r2SCAN+rVV10 gives Fr6I5Br (C2/m) an atomic volume of 58 Å³/atom.

r2SCAN+D4 gives GaGeH3CO3 (P-1) a net spin moment of 0.0 Bohr magnetons per atom.